We ran OFR2 on UWB4 (space group Cmmm) (remark: other calculations of this phase find no net moment) and found that its net moment per formula unit is 1.15 μB.

We ran DFT (r2SCAN) on InLuN2 (space group R-3m, rhombohedral) and found that its net moment per formula unit is 0.00 μB.

When rock-salt EuTe is calculated with r2SCAN+rVV10, the net moment per formula unit is 7.0 μB.

When V2CuNa2O8 (space group P21, monoclinic) is calculated with r2SCAN+U (remark: the magnetic order is undecided), the net moment per formula unit is 1.00 μB.